Simulation summary

* In3Fe3CoO10 [R3m, rhombohedral]: r2SCAN+U volumetric mass density 6.02 g/cm³, E_hull (compound itself excluded from the hull) 20 meV per atom
* AlO3H3 [P212121, orthorhombic]: r2SCAN+rVV10 volumetric mass density 2.80 g/cm³, E_hull (compound itself excluded from the hull) -12 meV per atom, energy of cohesion 4.68 eV atom⁻¹; vs lab value: AlO3H3 (P21/c): cohesive energy 716.42 kcal/mol (enthalpy of atomisation at 298.15 K); AlO3H3 (monoclinic, P21/c): density 2.42 g/cm³ (298 K)
* Fe21Al9O40 [C2]: r2SCAN+U volumetric mass density 4.71 g/cm³, E_hull (compound itself excluded from the hull) 17 meV per atom
* Ge20Si22Te58 glass: r2SCAN+rVV10 (remark: a learned potential made the glass) gravimetric density 4.730 g/cm³, Young modulus 22.007 GPa, CN_avg 2.833, mean bond length ⟨d⟩ 2.582 Å, formation energy 0.040 eV atom⁻¹
* Zn4CO [Pm, monoclinic]: DFT (r2SCAN) volumetric mass density 6.16 g/cm³, E_hull (compound itself excluded from the hull) 108 meV per atom, energy of cohesion 3.16 eV atom⁻¹, D(EF) 0.16 per eV per atom
* MnSr2As2 [Cmc21, orthorhombic]: DFT (r2SCAN) volumetric mass density 4.52 g/cm³, E_hull (compound itself excluded from the hull) 26 meV per atom, energy of cohesion 3.67 eV atom⁻¹
* PtRhGe [F-43m, cubic]: DFT (r2SCAN) volumetric mass density 12.93 g/cm³, E_hull (compound itself excluded from the hull) -59 meV per atom, energy of cohesion 5.51 eV atom⁻¹, D(EF) 0.35 per eV per atom
* V4NiCu3O14 [P1, triclinic]: DFT (r2SCAN) volumetric mass density 3.870 g/cm³, average nearest-neighbour interatomic distance 1.735 Å, lattice parameter a 5.506 Å, cell length b 5.556 Å, c-axis length 10.12 Å, mean Cu–neighbor distance (4 nearest neighbors) 1.934 Å
* TiNbSn2As2 [P4mm]: DFT (r2SCAN) volumetric mass density 7.338 g/cm³, average nearest-neighbour interatomic distance 2.685 Å, lattice parameter a 3.833 Å, c-axis length 8.132 Å, mean distance d_avg of the 8 nearest atoms from the Sn site 2.849 Å
* Ga2In2ZnAs4Te [Cm, monoclinic]: r2SCAN+rVV10 volumetric mass density 5.56 g/cm³, E_hull (compound itself excluded from the hull) 32 meV per atom, energy of cohesion 3.17 eV atom⁻¹
* amorphous Ge17Si14Sb5Te64: r2SCAN+rVV10 (remark: a learned potential made the glass) gravimetric density 5.005 g/cm³, Young modulus 18.802 GPa, CN_avg 2.687, mean bond length ⟨d⟩ 2.644 Å, formation energy 0.030 eV atom⁻¹
* CrLiCs2H6 [P-3m1, trigonal], spins alternating (10-10) planes: DFT (r2SCAN) volumetric mass density 3.245 g/cm³, average nearest-neighbour interatomic distance 2.055 Å
* NaAgIn2Se2S2 [R-3m]: DFT (r2SCAN) volumetric mass density 5.51 g/cm³, E_hull (compound itself excluded from the hull) 65 meV per atom, energy of cohesion 3.22 eV atom⁻¹
* Al6TaHf [I4mm, tetragonal]: DFT (r2SCAN) volumetric mass density 6.66 g/cm³, E_hull (compound itself excluded from the hull) 50 meV per atom, energy of cohesion 4.84 eV atom⁻¹, D(EF) 0.31 per eV per atom
* Sb5Se5S2 [C2/m]: r2SCAN+rVV10 volumetric mass density 5.47 g/cm³, E_hull (compound itself excluded from the hull) 87 meV per atom, energy of cohesion 3.01 eV atom⁻¹, D(EF) 0.19 per eV per atom
* AlZn3Sr2 [P-6m2, hexagonal]: DFT (r2SCAN) volumetric mass density 4.32 g/cm³, E_hull (compound itself excluded from the hull) 21 meV per atom, energy of cohesion 2.18 eV atom⁻¹, D(EF) 0.64 per eV per atom